Q: What does r2SCAN+rVV10 give for the (100) face of RbKSn2 (space group #142)?
A: The E_surf is 0.3 J/m².

Task: estimate the r²SCAN result for the (11-20) surface of La6WO12 (space group R-3) (ending in La over O).
Answer: E_surf 1.0 J/m²

Task: estimate the r²SCAN result for the (201) face of Mn3Pt7 (space group #12).
Answer: E_surf 2.0 J/m²

Task: estimate the r2SCAN+rVV10 result for the (110) face of Y2Pd2O7 (space group #227).
Answer: E_surf 2.5 J/m²

Task: estimate the r²SCAN result for the (11-20) face of Fe3Co3Si2 (space group #160).
Answer: E_surf 2.4 J/m²

Q: What does r²SCAN give for the (100) face of InAl5As6 (space group #5) (12.2 Å film)?
A: The E_surf is 0.8 J/m².

Task: estimate the r²SCAN result for the (10-16) surface of BiSc3Te2 (space group P63/mmc).
Answer: E_surf 0.8 J/m²

Experiment gives ZnSe (F-43m) a surface energy of 0.6 J/m² ((110) face, fracture energy, fracture experiments).
Q: What does Stillinger-Weber (force field) give for the (010) face of zinc(II) selenide (space group #59) (6.1 Å film)?
A: The E_surf is 0.4 J/m².

Q: What does r²SCAN give for the (201) surface of KBa15NpW7O40 (space group Cm) (remark: may be polar)?
A: The E_surf is 0.6 J/m².

Q: What does EAM (force field) give for the (001) surface of Pd5Al2 (space group C2/c) (3.6 Å film)?
A: The E_surf is 1.8 J/m².

Q: What does r²SCAN give for the (10-11) face of LiPd2Be13B2 (space group #187)?
A: The E_surf is 1.9 J/m².

Task: estimate the r²SCAN result for the (100) surface of Cu2Ru3O8 (space group C2/m) (ending in Cu over 3 O).
Answer: E_surf 0.4 J/m²